Simulation summary

Formula	Theory	Minimum titanium–oxygen bond distance d_min [Å]	Minimum sodium–oxygen bond distance d_min [Å]	Minimum europium–oxygen bond distance d_min [Å]
Ruddlesden–Popper Ti3Eu2Na2O10	DFT (r2SCAN)	1.74	2.27	2.49